First-principles data

At the r²SCAN level, MgAu3Zn3 (R-3) shows a DOS at E$_F$ of 0.25 per eV per atom. At the r²SCAN level, La$_2$PtAgZn (P2$_1$/m) shows an Ag-site V$_{zz}$ of 10.4 ×10²¹ V/m², an EFG asymmetry parameter η at the Ag site of 0.01, a Zn-site V$_{zz}$ of -4.06 ×10²¹ V/m², an EFG asymmetry parameter η at the Zn site of 0.39, an unsigned quadrupole coupling constant (QCC) of Zn of 12.0 MHz and a highest Zn NQR frequency of 3.49 MHz. At the r²SCAN+U level, NiSc$_2$SnO$_6$ (R3) shows an effective mass of electrons of 0.55 m_0. At the r²SCAN level, a neutral O vacancy in La4O4Se3 (Amm2) (site 2b at 0.5 0 0.61, O-rich) shows a formation energy without structural relaxation of 7.04 eV. At the HSE level, Tm$_2$YbSe$_4$ (Pnma) (remark: 4f levels left out) shows a calculated bandgap of 1.04 eV. At the r²SCAN+rVV10 level, CuSe2Cl (P21/c) shows an unsigned quadrupole coupling constant (QCC) of Cl of 13.8 MHz and a highest Cl NQR frequency of 7.79 MHz. At the SevenNet-0+D3(BJ) (machine-learned potential) level, CuAgC4N6 (C2/m) (1 + 1 superlattice) (remark: doubtful: it relaxed to a cell whose proportions differ from the given one's by over 8%) shows an E$_{form}$ of 0.30 eV per atom. At the PBEsol+D3(BJ) level, Ca2Li3Ga (Cm) shows a DOS within ~0.2 eV of E$_F$ of 0.610 states/eV per atom.